Q: What does r2SCAN+rVV10 give for Cs2IrBr4Cl2 (I4/mmm, No. 139) (at T = 300 K)?
A: The cutoff frequency for 50% of the phonon heat transport is 25 cm-1 and the cutoff frequency for 90% of the phonon heat transport is 57 cm-1.

Q: What does DFT-r2SCAN give for CaLaRu2Si2 (P4mm)?
A: The occupation n_5d per La atom is 2.2, the occupied La 5d band center relative to the Fermi level is -2.26 eV, the occupation n_4f per La atom is 0.2, the occupied La 4f band center relative to the Fermi level is -1.80 eV, the occupation n_4d per Ru atom is 7.6 and the occupied Ru 4d band center relative to the Fermi level is -2.63 eV.

Q: What does DFT-r2SCAN give for Sc5Rh3 (Cmmm)?
A: The imaginary part of the interband dielectric function at 3 eV is 14 and the imaginary part of the interband dielectric function at 5 eV is 9.9.

Q: What does DFT-r2SCAN give for TiTaNb2 (F-43m, No. 216)?
A: The saturation magnetic polarisation Js is 0.21 T and the electron spin polarisation at εF is -1 %.

Task: estimate the DFT-r2SCAN result for MgZrRuPt (F-43m, No. 216).
Answer: R(450 nm) 45 %, R(550 nm) 47 %, R(633 nm) 48 % and R(650 nm) 46 %

Q: What does r2SCAN+rVV10 give for Pb2MgO2Cl2 (C2/m, No. 12)?
A: The convex hull distance ΔE_hull is 50 meV atom⁻¹, the cohesive energy per atom is 4.18 eV per atom, the theoretical density is 6.40 g/cm3 and the formation energy E_f calculated with spin–orbit coupling (SOC) is -1.768 eV per atom.

Task: estimate the DFT-r2SCAN result for B2S3 (Imm2) (temperature: 300).
Answer: lattice thermal conductivity along [001] at 300 K obtained by solving the BTE with r2SCAN force constants 39.08 W/mK

Task: estimate the DFT-PBEsol result for the MgLa3Al2 (110) surface (P4/mmm, No. 123) (slab thickness = 5.3 Å).
Answer: density of states within about 0.2 eV of the Fermi energy 1.230 states/eV per atom

Task: estimate the DFT-HSE06 result for KLaO2 (P6_3/mmc, No. 194).
Answer: theoretical band gap Eg 5.21 eV

Task: estimate the r2SCAN+rVV10 result for InSbS3 (Pnma, No. 62).
Answer: convex hull distance ΔE_hull 0.0 meV atom⁻¹, cohesive energy per atom 3.49 eV per atom, theoretical density 4.67 g/cm3 and formation energy E_f calculated with spin–orbit coupling (SOC) -0.551 eV per atom

Q: What does r2SCAN+rVV10 with HSE06 band edges give for Sn on As's site in CaAs (P-62m) (site 4h at 1/3 2/3 0.22) (remark: further charges may be stable)?
A: The number of unpaired electrons (q = +1) is 2 and the number of unpaired electrons (q = 0) is 1.

Q: What does DFT-r2SCAN give for SrAgAl3 (Cmcm, No. 63)?
A: The resistivity–mean free path product along the worst axis is 19.5 ×10⁻¹⁶ Ω m².